First-principles data

Pb3SeSn2Te4 (space group Imm2, no. 44)
functional: HSE06
volume of the conventional unit cell (Z = 2): 656.6 Å³

intermetallic Nb3Rh (space group Fm-3m, no. 225)
functional: PBEsol
unit cell volume (Z = 4): 261.3 Å³

scandium indium aluminum nitride (ScInAlN3) (space group Imm2, no. 44)
functional: PBEsol
cell volume: 129.3 Å³
number of formula units Z: 2

GaIO3Ti (space group R-3, no. 148)
functional: r2SCAN
conventional cell volume (hexagonal axes, Z = 6): 771.1 Å³